Simulation summary

formula & space group & theory & remark & result \\
\hline
FrLiHgSe$_{2}$ & I-4m2, No. 119 & GGA-PBEsol & - & cell volume V 282.0 Å³; number of formula units Z 2; volume per atom 28.20 Å³ \\
aluminum phosphide & P4$_{2}$/mnm, No. 136 & GGA-PBEsol & - & cell volume V (Z = 4) 171.5 Å³ \\
HfSc$_{3}$Co$_{2}$ & Fmm2, No. 42 & SevenNet-0 (machine-learned potential) & - & cell volume V 443.6 Å³; number of atoms in the cell 24; volume per atom 18.48 Å³ \\
α-titanium & - & r²SCAN & - & cell volume V 34.60 Å³; number of atoms in the cell 2 \\
BaBeSiO$_{4}$ & P2$_{1}$3, No. 198 & r²SCAN & - & cell volume V (28 atoms) 382.2 Å³; volume per atom 13.65 Å³ \\
Sn$_{3}$GeO$_{8}$ & Cm, No. 8 & MACE-MPA-0+D3(BJ) (machine-learned potential) & - & cell volume V 322.5 Å³; number of formula units Z 2 \\
InGaTe$_{2}$ & P-6m2, No. 187 & rev-vdW-DF2 & - & cell volume V 267.9 Å³; number of formula units Z 2; volume per atom 33.49 Å³ \\
AsFBr$_{2}$ & Cm, No. 8 & r2SCAN+D3(BJ) & - & cell volume V (8 atoms) 229.2 Å³ \\
Cr3Pd & Cmmm & r²SCAN & - & cell volume V (8 atoms) 112.8 Å³ \\
NaTh$_{2}$Ga$_{2}$Ge$_{2}$N$_{2}$ & P-3m1, No. 164 & r2SCAN+rVV10 & - & cell volume V (27 atoms) 546.2 Å³ \\
MnCoAl$_{4}$O$_{8}$ & F-43m, No. 216 & r²SCAN & not the ground state & cell volume V (Z = 4) 540.4 Å³ \\
Ag$_{3}$AsO$_{3}$ & R3c, No. 161 & WC & - & cell volume V (hexagonal axes) 584.7 Å³; number of atoms in the cell 42; volume per atom 13.92 Å³ \\
Mg2Pt9Ir & P4/mmm & r²SCAN & - & cell volume V 181.6 Å³; number of atoms in the cell 12 \\
VReSe4 & P-6m2 & PBE+D3(BJ) & - & cell volume V (Z = 1) 114.0 Å³ \\
LiFe$_{2}$IO$_{6}$ & R3, No. 146 & HSE & - & cell volume V (hexagonal axes) 345.0 Å³; number of atoms in the cell 30; volume per atom 11.50 Å³ \\
La2AuGe & Fm-3m & PET-OMat-S (machine-learned potential) & - & cell volume V (Z = 4) 432.3 Å³ \\